Calculated properties

Crystal; Symmetry; System; lab value; Theory; Remark; Result
wurtz-stannite Li₂CdGeO₄; -; calculated at 300 K; -; r2SCAN; -; "median speed (heat carriers along the best direction) 2.2 km/s; median lifetime (heat carriers along the best direction) 16 ps"
ScPO₄; No. 180; using the AlPO₄ cell parameters; -; HSE06; -; "theoretical smallest direct gap 7.099 eV; hole mass (harmonic mean over directions) 2.688 m_e"
YSc; No. 12; -; -; r2SCAN; -; "plasma frequency 1.79 eV; rms Fermi velocity 1.91 ×10⁵ m/s; resistivity times mean free path 32.1 ×10⁻¹⁶ Ω m²; lowest plasma frequency 1.10 eV; highest plasma frequency 2.09 eV; resistivity times mean free path along best axis 23.5 ×10⁻¹⁶ Ω m²"
TiMo₂SiN₂; No. 99; -; -; HSE06; doubtful: it includes the strain energy of another functional's geometry; energy of formation -0.19 eV per atom
HfWO₅; No. 14; -; -; r²SCAN+rVV10; -; theoretical least direct gap 3.41 eV
Ba4Al3Ge5; P-6m2; -; -; r2SCAN; -; "plasma frequency 3.38 eV; rms Fermi velocity 5.51 ×10⁵ m/s; resistivity times mean free path 24.2 ×10⁻¹⁶ Ω m²; lowest plasma frequency 1.65 eV; highest plasma frequency 3.97 eV; resistivity times mean free path along best axis 17.8 ×10⁻¹⁶ Ω m²"
cubic LaS (100)/Heusler Co₂MnGe (100); -; -; -; r²SCAN+rVV10; -; "work of separation 2.13 J/m²; shortest distance across 2.20 Å; contact potential -2.16 eV"
Eu₂PdAuIn₄; No. 38; -; -; r2SCAN; -; states at Fermi level with spin-orbit coupling 0.84 per eV per atom
rutile SnO₂; -; O vacancy hopping, charge state +2; -; r2SCAN; not checked against measurements; migration barrier (one hop, over the shortest distance, 2.61 Å) 1.04 eV
La₆Ru₂RhAu; No. 146; -; -; r2SCAN; -; energy of formation -0.46 eV per atom
Ti4Ru5Ga; P4/mmm; -; -; r2SCAN; -; "elastic constant (C11) 434 GPa; elastic constant (C12) 126 GPa; elastic constant (C13) 130 GPa; elastic constant (C33) 431 GPa; elastic constant (C44) 91.1 GPa; elastic constant (C66) 105 GPa"
Fe4Ge; P-1; -; -; r2SCAN; -; "plasma frequency 4.69 eV; rms Fermi velocity 5.22 ×10⁵ m/s; resistivity times mean free path 13.5 ×10⁻¹⁶ Ω m²; lowest plasma frequency 4.42 eV; highest plasma frequency 4.89 eV; resistivity times mean free path along best axis 12.6 ×10⁻¹⁶ Ω m²"
SrBi₂SnO₆; No. 146; -; -; r2SCAN; elastically unstable; "elastic constant (C11) 117 GPa; elastic constant (C12) 125 GPa; elastic constant (C13) 38.3 GPa; elastic constant (C33) 85.3 GPa; elastic constant (C44) 19.9 GPa; elastic constant (C14) -6.3 GPa"
cubanite (CuFe2S3); Pnma; -; -; LAK; -; "isotropic shear modulus 25.2 GPa; isotropic Young's modulus 67.1 GPa; isotropic Poisson's ratio 0.331; elastic constant C11 112 GPa; elastic constant C12 41.9 GPa; elastic constant C13 47.9 GPa"
B2 MgAu; Pm-3m; -; -; r2SCAN; -; resistivity at 300 K 5.8 μΩ cm
La₃B₄; No. 71; -; -; r2SCAN; -; "plasma frequency 4.82 eV; rms Fermi velocity 5.74 ×10⁵ m/s; resistivity times mean free path 12.9 ×10⁻¹⁶ Ω m²; lowest plasma frequency 2.26 eV; highest plasma frequency 7.42 eV; resistivity times mean free path along best axis 5.73 ×10⁻¹⁶ Ω m²"
In₃BAs₂Sb₂; No. 8; -; -; PBEsol; -; theoretical band gap 0.00 eV
Cr₂S₂IBr; No. 25; calculated at 300 K; -; r²SCAN+rVV10; -; "median speed (heat carriers along the best direction) 2.0 km/s; median lifetime (heat carriers along the best direction) 16 ps"
CuBO₂; No. 122; F_O; -; r²SCAN with HSE06 band edges; -; "unpaired electrons (charge +1) 0.00; unpaired electrons (charge 0) 1; unpaired electrons (charge -1) 0.00"
SrB6; Pm-3m; -; a = 4.198 Å (cubic); vdW-DF-cx; -; lattice constant a 4.188 Å
ordered Hf₀.₅Zr₀.₅Al₂; No. 216; -; -; r2SCAN; -; energy of formation -0.56 eV per atom
Cs6H5I; C2/m; -; -; r²SCAN+rVV10; -; "energy above hull 49 meV/atom; cohesive energy 1.99 eV/atom; density 3.57 g/cm³; formation energy with spin-orbit coupling -0.500 eV/atom"
Cu₂GeS₃; No. 44; V_Ge; -; r²SCAN with HSE06 band edges; further charges may be stable; "transition level above valence band (0/-1) 0.19 eV; transition level below conduction band (0/-1) 0.46 eV; transition level above valence band (-1/-2) 0.35 eV; transition level below conduction band (-1/-2) 0.30 eV"
C5H8N4O3; P21; -; -; r²SCAN+rVV10; -; "elastic constant (C44) 6.4 GPa; elastic constant (C55) 3.0 GPa; elastic constant (C66) 5.1 GPa; elastic constant (C15) -1.2 GPa; elastic constant (C25) 2.1 GPa; elastic constant (C35) 3.7 GPa"